## PbSi2O6 (P-31m)
HSEsol results
cell volume V (Z = 1): 84.69 Å³

## tetragonal KAu2 intermetallic (I4/mmm, No. 139)
DFT-PBE results
cell volume V: 170.0 Å³
number of atoms in the cell: 6

## rhombohedral Ti2PtAl3 intermetallic (R-3m, No. 166)
EAM (force field) results
remark: doubtful: it relaxed to a cell whose proportions differ from the given one's by over 8%
cell volume V (hexagonal axes): 299.6 Å³
number of atoms in the cell: 18
volume per atom: 16.64 Å³

## tetragonal magnesium lanthanum thallium nitride MgLa2TlN (P4/mmm, No. 123)
DFT-r2SCAN results
cell volume V (5 atoms): 119.5 Å³

## trigonal PdWS3Se (P3m1, No. 156)
rev-vdW-DF2 results
cell volume V: 114.0 Å³
number of formula units Z: 1

## rhombohedral In2(CN2)3 (R-3c, No. 167)
r2SCAN+rVV10 results
cell volume V (hexagonal axes, 66 atoms): 916.7 Å³
volume per atom: 13.89 Å³

## trigonal Al6As5P (P31m, No. 157)
r2SCAN+D3(BJ)-ATM results
cell volume V: 266.9 Å³
number of atoms in the cell: 12

## SnTaS4 (P3m1)
PBE+D3(BJ) results
cell volume V (6 atoms): 124.4 Å³

## cubic lithium scandium nickel silicide LiScNiSi (F-43m, No. 216)
DFT-PBEsol results
cell volume V (Z = 4): 206.4 Å³

## monoclinic sodium gallium bromide NaGaBr3 (C2/m, No. 12)
DFT-PBEsol results
cell volume V (20 atoms): 684.2 Å³

## B2 TaRu
PET-OMat-S (machine-learned potential) results
cell volume V: 31.89 Å³
number of atoms in the cell: 2

## rhombohedral Ga4Sb3As (R3m, No. 160)
DFT-PBEsol results
cell volume V (hexagonal axes): 649.7 Å³
number of formula units Z: 3

## Cu2In2HfSnO8 (Imm2)
SevenNet-l3i5 (machine-learned potential) results
cell volume V (Z = 2): 370.7 Å³

## rhombohedral strontium mercury oxide Sr2HgO3 (R-3m, No. 166)
r2SCAN+rVV10 results
cell volume V (hexagonal axes, 18 atoms): 336.2 Å³

## cubic LuYOsZn intermetallic (F-43m, No. 216)
DFT-PBE results
cell volume V: 325.1 Å³
number of atoms in the cell: 16

## monoclinic lithium lead selenide Li2Pb2Se3 (C2/m, No. 12)
r2SCAN+SOC results
cell volume V: 362.8 Å³
number of formula units Z: 2